Simulation summary

With PBEsol, from the optical spectrum, we obtain for NbO2 (Pbcn) (wavelength: 633, thickness: 200) a free-carrier plasma energy of 2.96 eV. Calculations on lutetium trihydride (LuH3) (P63/mmc) with r2SCAN+rVV10, from the optical spectrum yield a free-carrier plasma energy of 2.36 eV. Calculations on AlMoB MAB phase (wavelength: 250, thickness: 10) with PBEsol, from the optical spectrum yield a free-carrier plasma energy of 3.17 eV. With PBEsol, from the optical spectrum, we obtain for the lithium molybdenum oxide LiMoO3 (Imm2) (wavelength: 633, thickness: 10) a free-carrier plasma energy of 4.90 eV. Calculations on intermetallic NaLiIn2 (P4/mmm) with r2SCAN+rVV10, from the optical spectrum yield a free-carrier plasma energy of 7.94 eV. Calculations on Ag2IrBr6 (P-31m) with r2SCAN, from the optical spectrum yield a free-carrier plasma energy of 1.68 eV. With r2SCAN, from the optical spectrum, we obtain for intermetallic NaCa (Pm-3m) a free-carrier plasma energy of 5.43 eV. Calculations on the copper thorium chloride CuThCl (P-3m1) with r2SCAN, from the optical spectrum yield a free-carrier plasma energy of 1.80 eV.